DFT results

According to HSE06+SOC, mobile holes (h⁺) in tetragonal AgSnSeF (No. 129) has a Seebeck coefficient at 600 K and a carrier concentration of 1e+18 cm⁻³ of 702 uV/K, a Seebeck coefficient at 600 K and a carrier concentration of 1e+19 cm⁻³ of 504 uV/K, a Seebeck coefficient at 600 K and a carrier concentration of 1e+20 cm⁻³ of 305 uV/K and a Seebeck coefficient at 600 K and a carrier concentration of 1e+21 cm⁻³ of 111 uV/K.
At the DFT (r2SCAN) level, monoclinic Y3Zn4Al7 (No. 12) shows a color coordinate L* of 81, an a* value of 0.00, a CIELAB b* (+ yellow, − blue) of -1 and a chroma (C*ab) of 1.